Calculated properties

Calculations on BaGeIrO₆ in P312, no. 149 with r²SCAN (remark: not the ground state) yield a frequency of the lowest Γ-point optical mode (negative values denote imaginary frequencies) of 87.88 1/cm. Calculations on Cl₆STl₂ in Immm, no. 71 (cell parameters taken from K₂SCl₆) with GGA-PBEsol yield a frequency of the lowest Γ-point optical mode (negative values denote imaginary frequencies) of 26.87 1/cm. Calculations on Nb2Hf2GeSi in P4mm (on the lattice of Nb2Ti2GeSi) with r²SCAN yield a frequency of the lowest Γ-point optical mode (negative values denote imaginary frequencies) of 112.6 1/cm. With optPBE-vdW, we obtain for CdZn3Se3Te in P3m1 (+0.75% uniaxial strain along [11-20]) a frequency of the lowest Γ-point optical mode (negative values denote imaginary frequencies) of 26.17 1/cm. With HSE, we obtain for MgPd₃Sc₂ in P4/mmm, no. 123 (+2.4% [110] uniaxial strain) a frequency of the lowest Γ-point optical mode (negative values denote imaginary frequencies) of 76.43 1/cm. With HSE06+D3(BJ), we obtain for As₂OSe₂ in C2/m, no. 12 a frequency of the lowest Γ-point optical mode (negative values denote imaginary frequencies) of -212.2 1/cm. Calculations on O₆PbSc₂Sn in R3, no. 146 ((0001)-plane biaxial strain: +3%) with SevenNet-l3i5 (machine-learned potential) yield a frequency of the lowest Γ-point optical mode (negative values denote imaginary frequencies) of 68.60 1/cm. With r²SCAN, we obtain for Ag₃F₇Sn in Cm, no. 8 (P = 2 GPa) a frequency of the lowest Γ-point optical mode (negative values denote imaginary frequencies) of 46.66 1/cm, an average high-frequency dielectric constant of 3.067 and a long-wavelength refractive index n∞ averaged over polarisation directions of 1.751. With PET-OMat-S (machine-learned potential), we obtain for HfRu₂Si₂ in I4/mmm, no. 139 a frequency of the lowest Γ-point optical mode (negative values denote imaginary frequencies) of 76.16 1/cm. With r²SCAN, we obtain for MoSi2-type AlAu₂ in I4/mmm, no. 139 ((001)-plane biaxial strain: -0.5%) a frequency of the lowest Γ-point optical mode (negative values denote imaginary frequencies) of 86.27 1/cm. With DFT-LDA, we obtain for Cu₂MgSc in Fm-3m, no. 225 a frequency of the lowest Γ-point optical mode (negative values denote imaginary frequencies) of 101.6 1/cm. Calculations on Mg₄Sr in I4/m, no. 87 with GGA-PBEsol yield a frequency of the lowest Γ-point optical mode (negative values denote imaginary frequencies) of 64.45 1/cm.